SrSnO₃(010) on a CrN(100) substrate by r2SCAN+rVV10 → W_sep 3.04 J/m², shortest distance across the interface 2.05 Å, interface dipole potential step ΔV -0.615 eV
RbBr(100) on an AgYTe₂(001) substrate by r2SCAN+rVV10 → W_sep 0.386 J/m², shortest distance across the interface 2.97 Å, interface dipole potential step ΔV -1.25 eV
SrSe(100) on a RuSi(100) substrate by r2SCAN+rVV10 → W_sep 1.02 J/m², shortest distance across the interface 2.68 Å, interface dipole potential step ΔV -1.24 eV
Ti₂AlN(0001) on a ZnSe(111)B substrate, lattice match 2 by r2SCAN+rVV10 (remark: this method failed a lab check: work of separation) → W_sep 3.25 J/m²
GdVO₄(100) on a Ge₂As₂Te₅(0001) substrate by r2SCAN+rVV10 → W_sep 0.336 J/m², shortest distance across the interface 3.08 Å, interface dipole potential step ΔV 0.200 eV
KBr(100) on a Ge(100) substrate by r2SCAN+rVV10 → W_sep 0.281 J/m², shortest distance across the interface 2.71 Å, interface dipole potential step ΔV -1.21 eV
Ag₃AsSe₃(11-20) on a tetragonal GeO₂(110) substrate by r2SCAN+rVV10 → W_sep 0.55 J/m², shortest distance across the interface 2.21 Å, interface dipole potential step ΔV -0.90 eV
Pt(001)/TiO₂(101) (rutile type) by r2SCAN+rVV10 (remark: this method failed a lab check: a work of adhesion's change between two substrates) → W_sep 1.42 J/m², Wad (capped at 2γ_metal) 1.42 J/m², contact angle θ 116 degrees
Cu(001) on Ta3N5(110) (pseudobrookite structure) by r2SCAN+rVV10 (remark: this method failed its lab check) → W_sep 1.64 J/m², Wad (capped at 2γ_metal) 1.64 J/m², contact angle θ 101 degrees
BaO(100) on a trigonal Si₃N₄(10-10) substrate by r2SCAN+rVV10 → W_sep 2.38 J/m², shortest distance across the interface 1.58 Å, interface dipole potential step ΔV -1.35 eV
Bi(0001) on a KSmS₂(10-11) substrate by r2SCAN+rVV10 (remark: this method failed a lab check: work of separation) → W_sep 0.28 J/m²
hexagonal YSi₂(10-10) on a NaRhO₂(10-14) substrate, lattice match 2 by r2SCAN+rVV10 (remark: this method failed a lab check: work of separation) → W_sep 1.98 J/m²
Ag(111) on a CaCd₂P₂(10-11) substrate, lattice match 3 by r2SCAN+rVV10 (remark: this method failed a lab check: work of separation) → W_sep 1.04 J/m²
LiO(11-20) on a Si(110) substrate by r2SCAN+rVV10 → W_sep 5.38 J/m², shortest distance across the interface 1.64 Å, interface dipole potential step ΔV -2.75 eV
TiN(001) on TiSi2(010) (C49 structure) by r2SCAN+rVV10 → W_sep 1.67 J/m², Wad (capped at 2γ_metal) 1.67 J/m², contact angle θ 94 degrees, metal–substrate distance 1.90 Å
MgI₂(0001) on a Rb₂SnCl₆(111) substrate by r2SCAN+rVV10 → W_sep 0.19 J/m², shortest distance across the interface 3.67 Å, interface dipole potential step ΔV 0.16 eV
CuPd(110)/pseudobrookite-type Ta₃N₅(110) by r2SCAN+rVV10 (remark: this method failed its lab check) → W_sep 1.82 J/m², Wad (capped at 2γ_metal) 1.82 J/m², contact angle θ 94 degrees
PdF₄(010) on a BeO(10-10) substrate by r2SCAN+rVV10 → W_sep 1.36 J/m², shortest distance across the interface 1.63 Å, interface dipole potential step ΔV 3.06 eV
Sb₂Se₃(100) on an As₂Te₃(001) substrate by r2SCAN+rVV10 → W_sep 0.25 J/m², shortest distance across the interface 3.15 Å, interface dipole potential step ΔV -0.08 eV
tetragonal MoO₂(100) on a Ni₃Se₂(10-11) substrate by r2SCAN+rVV10 → W_sep 0.46 J/m², shortest distance across the interface 1.98 Å, interfacial contact potential 1.52 eV
Pt₂Te₃(0001) on a Lu₂O₃(110) substrate by r2SCAN+rVV10 (remark: this method failed a lab check: work of separation) → W_sep 0.509 J/m²
Pm-3m HoTl(110) on I4/mcm Ni2B(211) by r2SCAN+rVV10 → W_sep 3.34 J/m², shortest distance across the interface 2.51 Å, interfacial contact potential -1.45 eV
Cu₃Ge(001) on a Ti₃InN(100) substrate by r2SCAN+rVV10 → W_sep 2.80 J/m², shortest distance across the interface 2.50 Å, interfacial contact potential 1.05 eV
Cu(001)/rutile-type RuO₂(100) by r2SCAN+rVV10 → W_sep 1.96 J/m², Wad (capped at 2γ_metal) 1.96 J/m², contact angle θ 92 degrees, metal–substrate distance 1.47 Å